When Mn₂B₂Si (space group #65) (biaxially strained by -0.8% in the (001) plane) is calculated with DFT (r2SCAN), the lowest optical phonon at the zone centre (negative if imaginary) is 189.2 cm⁻¹. When Sr₂Rh₄AgSn₃ (space group #115) is calculated with DFT (r2SCAN), the colour CIELAB (L*) is 78, the colour CIELAB (a*) is 0.00, the colour CIELAB (b*) is 3 and the colour CIELAB (C*) is 3. We ran r2SCAN + SOC on electrons in ZrTi2Ni4As4 (space group Pm) (remark: The undoped crystal's own electrons and holes change the coefficient by 10 μV/K or more up to 10²¹ per cm³ at 300 K, up to 10²¹ at 600 K and up to 10²¹ at 900 K, and the second set's often at heavier doping and lower temperature too. Those values hang on the overlap, and on giving electrons and holes the same relaxation time. r2SCAN can close a real gap. HSE06 gives these bands no gap) and found that its highest power factor over relaxation time (300 K) is 3.7 ×10¹⁰ W/(m K² s), its highest power factor over relaxation time (600 K) is 2.7 ×10¹⁰ W/(m K² s) and its highest power factor over relaxation time (900 K) is 1.2 ×10¹⁰ W/(m K² s). We ran r2SCAN shifted to the HSE06 gap on 6H-perovskite NaBa₃Ir₂O₉ and found that its refractive index at long wavelengths is 2.64, its electronic permittivity is 6.97, its birefringence at long wavelengths is 0.530, its birefringence at 589 nm is 0.565 and its onset of direct absorption at 1 per μm is 1.15 eV.